First-principles data

Calculations on monoclinic SnPt4S10 (C2/m, No. 12) (P = 6 GPa) with r²SCAN+D3(BJ) yield a largest S–ligand distance in the first coordination shell of 2.526 angstrom and a ΔV/V0 of -12.70 %.